First-principles data

Task: estimate the ensemble Monte Carlo (on r²SCAN's valleys corrected by HSE06, with an input set by hand) result for delafossite AgAlO2 [R-3m] (bands: hse06, direction: fastest, kelvin: 300, field: 300, length: 50, deformation: 0.5) (remark: with an input chosen by hand, still rising where the simulation ends).
Answer: maximum drift velocity of electrons 2.47 10⁷ cm/s

Q: What does ensemble Monte Carlo (on r²SCAN's valleys corrected by HSE06) give for stannite-type SnZnAg2S4 (bands: hse06, direction: fastest, kelvin: 300, field: 100, length: 50)?
A: The maximum drift velocity of electrons is 1.69 10⁷ cm/s, the field at which electrons reach 90% of their maximum velocity is 30 kV/cm, the field at the electrons' peak velocity is 43 kV/cm, the fall of the electrons' velocity between the field of its maximum and twice that field is 24 %, the drift velocity of electrons at 100 kV/cm is 1.17 10⁷ cm/s and the mean energy of electrons at 100 kV/cm is 0.523 eV.